At the DFT-r2SCAN level, GdScSi (space group I4/mmm) shows an unscreened Drude plasma energy of 2.29 eV, a minimum unscreened plasma energy over polarizations of 1.55 eV, a lowest plasmon energy of 14.37 eV, a solar absorptance of an opaque sample of 53 %, a T_vis of a 10 nm film of 28 % and a hyperbolic bandwidth of 0.00 eV. At the DFT-r2SCAN level, Al3Ge2Mg3Rh (space group P-62m) shows a reflectance at 450 nm of 50 %, a reflectance at 550 nm of 55 %, a reflectance at 633 nm of 54 % and a reflectance at 650 nm of 53 %. At the DFT-r2SCAN level, the (001) surface of SrAl4O7 (strontium dialuminate) (space group C2/c) (outermost layer O, subsurface O and O, from the bulk band edges) shows a conduction band minimum below the vacuum level of 1.88 eV. According to DFT-r2SCAN, As4CaMg5 (space group P-3m1) has a mh* (ab plane) of 1.2 m_0 and a m*h,∥c of 0.15 m_0. At the HISS level, O4PtRu (space group Cmmm) (ε_biax = +2.4% in the (001) plane) (remark: doubtful: the run may have ended in a false, metastable or unconverged electronic or spin state; without LO-TO splitting) shows a top zone-centre optical mode of 789 cm⁻¹. According to DFT-HSE06, a C–Mg defect pair (C_Si–Mg_Si) in β-silicon nitride (remark: some electrons of C_Si–Mg_Si(-4) may be the host's own; C_Si–Mg_Si(-4) may not be converged; shallow levels aren't counted) has a most negative thermodynamically stable charge state of -4 e. According to DFT-r2SCAN, C6Fr2IrLiN6 (space group Fm-3m) has a valence-band separation Ev1 − Ev2 of 0.00 eV. At the r²SCAN+rVV10 level, Pt(001) bonded to YF3(111) (remark: this method failed a lab check: a work of adhesion's change between two substrates) shows an ideal work of separation (W_sep) of 0.61 J/m^2, a work of adhesion Wad (at most 2γ_metal) of 0.61 J/m^2 and a Young–Dupré contact angle of 139 degrees. According to DFT-r2SCAN, C2Cr4GeZn (space group P-6m2) has a per-atom electron population of the occupied Cr(3d) states of 5.0, a centre of gravity of the occupied Cr 3d states with respect to the Fermi energy of -2.62 eV, a per-atom electron population of the occupied Zn(3d) states of 10, a centre of gravity of the occupied Zn 3d states with respect to the Fermi energy of -7.07 eV, a per-atom electron population of the occupied Ge(4s) states of 1.4 and a centre of gravity of the occupied Ge 4s states with respect to the Fermi energy of -9.07 eV. According to DFT-HSE06, Al replacing Zn (Al_Zn) in zinc silicate-II has an ε(+/0) − Ev of 4.67 eV and an Ec − ε(+/0) of 0.06 eV. According to DFT-PBEsol, Br6KPbTl (space group P312) has an elastic constant C33 of 10.54 GPa, an elastic constant C44 of 4.37 GPa, a Poisson's ratio (Voigt–Reuss–Hill average) of 0.356, a longitudinal wave velocity of the polycrystalline aggregate of 1.886 km/s, a S-wave velocity of the polycrystalline material of 0.892 km/s and a ΘD (elastic) of 89.38 K. According to HSE06 with spin–orbit coupling, Ca2GePd2 (space group Fdd2) has an undoped Seebeck coefficient α at 300 K (scattering rate ∝ DOS) of 45 μV/K, an undoped Seebeck coefficient α at 600 K (scattering rate ∝ DOS) of 62 μV/K and an undoped Seebeck coefficient α at 900 K (scattering rate ∝ DOS) of 55 μV/K.